- Sc3Au4Ge2Si2 [Immm]: DFT (r2SCAN) EFG asymmetry parameter η at the Ge site 0.99, magnitude of e²qQ/h at the Ge site 26.5 MHz, highest nuclear quadrupole resonance frequency of germanium 4.04 MHz, principal EFG component Vzz at the Si site 2.19 ×10²¹ V/m², EFG asymmetry parameter η at the Si site 0.59
- Li3PrAs2 [P-3m1]: hybrid DFT (HSE06) (remark: 4f levels left out) computed Eg (direct) 1.29 eV
- ErCrO3 [Pnma]: r2SCAN+U average on-site plus induced spin moment μs per Cr 3 Bohr magnetons
- Al7Ag5 [Amm2, No. 38]: DFT (r2SCAN) worst-axis ρ0λ 14.0 ×10⁻¹⁶ Ω m²
- C14H13BrN2O2S [P-1, No. 2]: r2SCAN+rVV10 principal EFG component Vzz at the S site 4.52 ×10²¹ V/m², EFG asymmetry parameter η at the S site 0.36, magnitude of e²qQ/h at the S site 7.58 MHz, highest nuclear quadrupole resonance frequency of sulfur 3.87 MHz, principal EFG component Vzz at the Br site 73.1 ×10²¹ V/m², EFG asymmetry parameter η at the Br site 0.11
- Pb2W2S5Se3 [P3m1, No. 156], at 1 GPa: r2SCAN+rVV10 cell length a 3.555 angstrom, cell parameter along the c axis 23.82 angstrom, ρ 7.513 g/cc, mean nearest-neighbour distance 2.583 angstrom, shortest W–neighbor distance in the first coordination shell 2.471 angstrom, d_max from W to its first coordination shell 2.576 angstrom
- PdLiF6 [R-3, No. 148]: DFT (r2SCAN) μ_0M_s 0.13 T, spin polarization at the Fermi level -100 %
- Rh2CaO6 [P-31m, No. 162]: MACE-MPA-0 (machine-learned potential) mean atomic volume 13.2 Å3/atom